Calculated properties

formula; symmetry; method; result
GdMgAu2; Fm-3m; r2SCAN; "conventional cell volume 335.5 Å³; number of formula units Z 4"
Er3Ga5O12 garnet; -; r2SCAN; "volume of the conventional unit cell 1818 Å³; number of atoms in the cell 160; volume per atom 11.36 Å³"